formula	space group	case	functional	ΔEf without atomic relaxation [eV]	change in total magnetic moment [μB]
MnGe	P213	neutral Ge vacancy, Ge-rich	DFT (r2SCAN)	0.98	0.6
Rb2BaCr2O8	R-3m	neutral oxygen-site vacancy (VO), site 6c at 0 0 0.33, O-rich	DFT (r2SCAN)	4.48	0.0
In3AlP4	P-43m	neutral phosphorus-site vacancy (VP), P-rich	DFT (r2SCAN)	3.85	1
Sc5Hf3N8	R-3m	neutral Hf vacancy, Hf-rich	DFT (r2SCAN)	5.81	0.0